DFT results

* orthorhombic Pr<sub>3</sub>Os [Pnma, No. 62]: r2SCAN elastic stiffness C44 10.6 GPa, elastic stiffness C55 28.1 GPa, elastic stiffness C66 24.4 GPa
* orthorhombic Ga<sub>2</sub>GeTe [Pmn2<sub>1</sub>, No. 31]: G0W0 with spin-orbit coupling theoretical E<sub>gap</sub> 0.44 eV
* monoclinic C<sub>8</sub>H<sub>12</sub>MnN<sub>10</sub>O<sub>2</sub> [Cc, No. 9], (010) surface, top layer H, then H, H, H, 2 C, NH, N (out of ON<sub>2</sub>), C, C, H, N, ON (out of ON<sub>2</sub>), N, Mn and H: r2SCAN+rVV10 outward shift δz of outer H atoms with respect to mid-slab 0.12 Å
* CBrN [R3m]: SevenNet-0+D3(BJ) (machine-learned potential) Hill shear modulus 5.78 GPa, aggregate Young's modulus Y (VRH) 15.10 GPa, second-order elastic constant C<sub>11</sub> 9.95 GPa, second-order elastic constant C<sub>12</sub> 5.20 GPa, second-order elastic constant C<sub>13</sub> 3.78 GPa, second-order elastic constant C<sub>33</sub> 121.4 GPa